{"compound": "Hf3TiS8", "space_group": "C2/m", "method": "PET-OMAD-S (machine-learned potential)", "unit cell volume [Å³]": 495.0, "number of atoms in the cell": 24}